Computed values

DFT (r2SCAN) run on RbKC2O2 (Cmcm) finished: unit cell volume = 418.8 Å³, number of atoms in the cell = 24
GFN1-xTB (tight binding) run on WMo2VS8 (Pmm2, no. 25) (remark: doubtful: it relaxed to a cell whose proportions differ from the given one's by over 8%) finished: unit cell volume = 203.3 Å³, number of atoms in the cell = 12, volume per atom = 16.94 Å³
DFT (r2SCAN) run on AgZn3GaSe5 (P1) finished: unit cell volume (20 atoms) = 471.8 Å³, volume per atom = 23.59 Å³
HSEsol run on CaZr2Pt2 (I4/mmm) finished: unit cell volume (10 atoms) = 224.6 Å³
DFT (r2SCAN) run on TiZr2Ga2 (P4/mbm) finished: unit cell volume (10 atoms) = 189.9 Å³, volume per atom = 18.99 Å³
hybrid DFT (HSE06) run on Ga3AlNAs3 (Pmm2, no. 25) finished: unit cell volume (Z = 1) = 155.9 Å³
DFT (r2SCAN) run on InGa6As3Sb4 (R3m, no. 160) finished: unit cell volume (hexagonal axes) = 1138 Å³, number of atoms in the cell = 42
DFT-PBEsol run on BaSrZn2O2S2 (Amm2, no. 38) finished: unit cell volume = 288.0 Å³, number of atoms in the cell = 16
DFT-PBEsol run on BeHg6Te7 (R3m) finished: unit cell volume (hexagonal axes) = 1374 Å³, number of atoms in the cell = 42, volume per atom = 32.72 Å³
DFT-PBE run on baddeleyite-type TiO2 (P21/c, no. 14) finished: unit cell volume (Z = 4) = 119.7 Å³, volume per atom = 9.974 Å³
DFT-PBE run on Na2Pt (P6/mmm, no. 191) finished: unit cell volume (3 atoms) = 58.14 Å³
SevenNet-l3i5 (machine-learned potential) run on BaIrGa2 (P63/mmc) finished: unit cell volume (8 atoms) = 192.0 Å³, volume per atom = 24.00 Å³
DFT (r2SCAN) run on NaMoRe2O6 (P-1, no. 2) finished: unit cell volume = 512.0 Å³, number of atoms in the cell = 40
DFT-PBEsol run on Ba2MgS2I2 (I4/mmm, no. 139) finished: unit cell volume = 429.4 Å³, number of formula units Z = 2
SevenNet-l3i5 (machine-learned potential) run on ZnTe (P63mc, no. 186) finished: unit cell volume (Z = 4) = 237.0 Å³
HSE06+D3(BJ) run on Ge4As3PSe4 (P1, no. 1) finished: unit cell volume (12 atoms) = 274.1 Å³
MEAM (force field) run on MnCo7 (P4/mmm, no. 123) finished: unit cell volume (8 atoms) = 88.88 Å³, volume per atom = 11.11 Å³
PET-OMat-S (machine-learned potential) run on TiVW2N2 (C2221) finished: unit cell volume (Z = 4) = 285.3 Å³, volume per atom = 11.89 Å³
DFT (r2SCAN) run on Zn3(SO4)2(TeO3) (P1, no. 1) finished: unit cell volume (17 atoms) = 253.1 Å³
r²SCAN+rVV10 run on Al2SiS (I-42d, no. 122) finished: unit cell volume = 344.2 Å³, number of formula units Z = 4
DFT-PBEsol run on SrMgPdSi2 (I-4m2, no. 119) finished: unit cell volume = 192.7 Å³, number of atoms in the cell = 10
DFT (r2SCAN) run on VBe2C2 (P-3m1, no. 164) finished: unit cell volume (Z = 1) = 38.20 Å³
DFT (r2SCAN) run on Ca3BN3 (P4/mmm, no. 123) finished: unit cell volume (7 atoms) = 102.0 Å³, volume per atom = 14.58 Å³
DFT (LDA) run on BiTaS4 (P2/m, no. 10) finished: unit cell volume (6 atoms) = 128.2 Å³
AM05 run on monoclinic BaBiO3 (C2/m, no. 12) finished: unit cell volume (Z = 4) = 339.0 Å³
DFT (r2SCAN) run on PdAu5Ag4 (Cmmm) finished: unit cell volume (20 atoms) = 341.9 Å³, volume per atom = 17.10 Å³
DFT-PBEsol run on Ni3Cd3Te4 (Pm, no. 6) finished: unit cell volume = 221.2 Å³, number of formula units Z = 1, volume per atom = 22.12 Å³
DFT-PBEsol run on TiMo6 (C2/m, no. 12) finished: unit cell volume (14 atoms) = 214.1 Å³
r²SCAN+rVV10 run on Tl3IBrF (P21/m) finished: unit cell volume = 371.6 Å³, number of atoms in the cell = 12
DFT-PBEsol run on KLi2PO3S (Cm) finished: unit cell volume = 223.9 Å³, number of formula units Z = 2
PET-OMat-S (machine-learned potential) run on MnAl (Pm-3m) finished: unit cell volume (2 atoms) = 25.32 Å³
HISS+SOC run on SnSi2Ge3 (P3m1, no. 156) finished: unit cell volume = 278.8 Å³, number of atoms in the cell = 12